[PBEsol] Y2Rh [Fm-3m, cubic]: lowest ω_opt(Γ) (< 0 if imaginary) = 136.2 cm⁻¹
[r2SCAN+rVV10] film of molybdenum(110) on triiron silicide (110): work of separation = 4.96 J/m^2, d_min (film–substrate) = 2.49 angstrom, Φ(Mo) − Φ(Fe3Si) = -0.28 eV
[r2SCAN] Fe6Ga2Al [C2/m]: elastic constant C44 = 38.6 GPa, elastic constant C55 = 83.0 GPa, elastic constant C66 = 25.1 GPa, elastic constant C15 = -39.2 GPa, elastic constant C25 = 26.8 GPa, elastic constant C35 = 8.6 GPa
[r2SCAN] BiAlTe3 [P2_1/m, monoclinic], (110) facet, d_slab = 11.1 Å: VBM depth below vacuum = 5.64 eV
[r2SCAN] Sr3H5Cl [Cmcm, orthorhombic]: chlorine electric field gradient (Vzz) = -1.00 ×10²¹ V/m², EFG asymmetry (Cl) = 0.81, absolute value of eQV_zz/h at the chlorine nucleus = 1.97 MHz, highest NQR transition frequency for Cl = 1.09 MHz
[r2SCAN+U ΔSCF, scaled to measurement] GdLuO3 [Pnma]: estimated lowest 4f→5d absorption energy of Ce³⁺ = 3.66 eV
[r2SCAN] ZnGaGeN3 [P2_1, monoclinic], (10-1) facet: surface energy σ = 1.72 J/m^2
[r2SCAN+rVV10] La3IrTe2 [Fddd, orthorhombic]: electronic DOS at the Fermi energy = 0.59 per eV per atom
[r2SCAN] CuPdTeO6 [C2/c, monoclinic]: elastic constant C46 = -11.2 GPa
[r2SCAN+SOC] VFe4Ni3 [Immm, orthorhombic]: V orbital moment for magnetization along the b axis = -0.018 μB, μ_orb of V (spins ∥ a) = -0.011 μB
[r2SCAN+rVV10] C6H4Cl2N2NiO [P2/c, monoclinic], calculated at 300 K: ω at 50% κph accumulation (100 nm grains) = 69 cm⁻¹, ω at 90% κph accumulation (100 nm grains) = 182 cm⁻¹
[PBEsol] Be2SbN3 [Cmc2_1, orthorhombic], under 10 GPa pressure: ε(0) = 11.5
[HSE06+SOC] alpha-As2Te3: zero-doping Seebeck coefficient at 600 K in the third most conductive principal direction = -403 uV/K, zero-doping Seebeck coefficient at 900 K in the third most conductive principal direction = -262 uV/K
[MACE-MPA-0 (machine-learned potential)] CdHgZnSe3 [P3m1, trigonal]: E_f = -0.50 eV atom⁻¹
[PET-MAD-S 1.6 (machine-learned potential)] ZnCd2Al2Se6 [P1, triclinic]: E_f = -0.88 eV atom⁻¹
[PET-OMat-S (machine-learned potential)] ordered Ba0.2Ca0.8Te [C2/m, monoclinic]: volume per atom = 35.1 Å³ per atom
[r2SCAN] Ni4AlAs3 [P-6m2, hexagonal]: volume per atom = 13.9 Å³ per atom
[r2SCAN] ScTi2Pd8 [C2/m, monoclinic]: mean Bader atomic volume of scandium = 10.0 Å^3, mean Bader atomic volume of titanium = 9.5 Å^3, mean Bader atomic volume of palladium = 17.5 Å^3
[r2SCAN+rVV10 shifted to the HSE06 gap] Cs4USe4 [I-42m, tetragonal]: direct absorption onset at α = 1 μm⁻¹ = 3.28 eV, calculated absorption onset energy minus bandgap = 0.37 eV, direct absorption onset at α = 10 μm⁻¹ = 4.09 eV, α at 589 nm (direct transitions only) = 0.00 per μm, photovoltaic efficiency limit of a 0.5 μm film from direct optical transitions = 1.6 %
[PET-OMat-S (machine-learned potential)] Li4Cl3Br [Pm-3m], +1.2% biaxial strain in the (001) plane (remark: without LO-TO splitting): ω_max(Γ) = 296 cm⁻¹
[r2SCAN] Gd4CoCd [F-43m, cubic]: fractional change in magnetic moment per fractional change in volume = 0.27, K = 49.8 GPa
[r2SCAN] LiAlSi2O6·H2O [P1, triclinic]: occupation n_3p per Al atom = 0.7, band center ε_3p − E_VBM of occupied Al states = -3.45 eV, occupation n_1s per H atom = 0.3, band center ε_1s − E_VBM of occupied H states = -6.58 eV, occupation n_3p per Si atom = 0.9, band center ε_3p − E_VBM of occupied Si states = -4.27 eV
[r2SCAN and r2SCAN+rVV10] ordered WTe0.5Se1.5 [P3m1, trigonal]: maximum Pockels coefficient r_max = 2.44 pm/V, maximum electro-optic figure of merit n³r = 43.3 pm/V, maximum electro-optic figure of merit n³r/ε (ε along the field) = 6.32 pm/V
[r2SCAN] ScAl3N4 [Cm], Sc 2p core level, reference: scandium, in space group 194: core-level-to-VBM binding energy difference = 397.20 eV, ΔBE = -1.10 eV, core-level binding energy shift due to initial-state effects = -3.37 eV, relaxation contribution to the binding energy shift = 2.27 eV